r²SCAN run on CsBaCuF6 in C2/m finished: conduction-band density-of-states effective mass = 19 m₀, effective density of states for electrons at T = 300 K = 2e+21 cm^-3, energy offset of the next same-spin conduction band = 0.00 eV, hole effective mass = 29 m₀, hole DOS effective mass = 17 m₀, valence-band effective DOS at 300 K = 1.7e+21 cm^-3
r²SCAN run on Na3Mn2InS6 in P-1 finished: conduction-band density-of-states effective mass = 4.0 m₀, effective density of states for electrons at T = 300 K = 2e+20 cm^-3, energy offset of the next same-spin conduction band = 1.02 eV, hole effective mass = 2.5 m₀, hole DOS effective mass = 4.9 m₀, valence-band effective DOS at 300 K = 2.7e+20 cm^-3
r²SCAN run on Sr5(PO4)3F in P6_3/m finished: conduction-band density-of-states effective mass = 0.49 m₀, effective density of states for electrons at T = 300 K = 8.6e+18 cm^-3, energy distance from the lowest conduction band to the next = 1.15 eV, hole effective mass = 12 m₀, hole DOS effective mass = 13 m₀, valence-band effective DOS at 300 K = 1.2e+21 cm^-3
r2SCAN+rVV10 run on RbInSnBr6 in P312 finished: conduction-band density-of-states effective mass = 0.82 m₀, effective density of states for electrons at T = 300 K = 1.9e+19 cm^-3, energy distance from the lowest conduction band to the next = 1.31 eV, hole effective mass = 6.6 m₀, hole DOS effective mass = 7.5 m₀, valence-band effective DOS at 300 K = 5.2e+20 cm^-3
r2SCAN+rVV10 run on HoYCBr2 in P3m1 finished: conduction-band density-of-states effective mass = 1.6 m₀, effective density of states for electrons at T = 300 K = 5e+19 cm^-3, energy distance from the lowest conduction band to the next = 3.33 eV, hole effective mass = 1.9 m₀, hole DOS effective mass = 5.2 m₀, valence-band effective DOS at 300 K = 3e+20 cm^-3
r2SCAN+rVV10 run on Nb(O2)F5 in Imm2 finished: conduction-band density-of-states effective mass = 12 m₀, effective density of states for electrons at T = 300 K = 1e+21 cm^-3, energy offset of the next same-spin conduction band = 0.00 eV, hole DOS effective mass = 49 m₀, valence-band effective DOS at 300 K = 8.6e+21 cm^-3, energy separation to the next valence band of the same spin = 0.01 eV
r²SCAN run on SrNb(PO4)2 in C2/m finished: conduction-band density-of-states effective mass = 4.7 m₀, effective density of states for electrons at T = 300 K = 2.5e+20 cm^-3, energy offset of the next same-spin conduction band = 0.15 eV, hole effective mass = 17 m₀, hole DOS effective mass = 16 m₀, valence-band effective DOS at 300 K = 1.7e+21 cm^-3
r2SCAN+U run on MgCoMnO4 in P2/m finished: conduction-band density-of-states effective mass = 10 m₀, effective density of states for electrons at T = 300 K = 8.3e+20 cm^-3, energy offset of the next same-spin conduction band = 0.41 eV, hole effective mass = 10 m₀, hole DOS effective mass = 22 m₀, valence-band effective DOS at 300 K = 2.7e+21 cm^-3
r2SCAN+rVV10 run on Tl3NpCl6 in P2_1/c finished: conduction-band density-of-states effective mass = 11 m₀, effective density of states for electrons at T = 300 K = 8.6e+20 cm^-3, energy offset of the next same-spin conduction band = 0.00 eV, absolute energy difference between the majority- and minority-spin conduction band edges = 0.29 eV, hole effective mass = 25 m₀, hole DOS effective mass = 9.0 m₀
r2SCAN+rVV10 run on LiTlY2Cl8 in P2/m finished: conduction-band density-of-states effective mass = 5.3 m₀, effective density of states for electrons at T = 300 K = 3e+20 cm^-3, energy distance from the lowest conduction band to the next = 0.52 eV, hole effective mass = 1.4 m₀, hole DOS effective mass = 2.5 m₀, valence-band effective DOS at 300 K = 1e+20 cm^-3
r²SCAN run on Y4Zr3O12 in P-1 finished: conduction-band density-of-states effective mass = 8.6 m₀, effective density of states for electrons at T = 300 K = 6.3e+20 cm^-3, energy distance from the lowest conduction band to the next = 0.06 eV, hole effective mass = 10 m₀, hole DOS effective mass = 12 m₀, valence-band effective DOS at 300 K = 1.1e+21 cm^-3
r²SCAN run on PbZn(SO4)2 in R-3 finished: conduction-band density-of-states effective mass = 0.95 m₀, effective density of states for electrons at T = 300 K = 2.3e+19 cm^-3, energy distance from the lowest conduction band to the next = 1.15 eV, hole effective mass = 5.6 m₀, hole DOS effective mass = 13 m₀, valence-band effective DOS at 300 K = 1.2e+21 cm^-3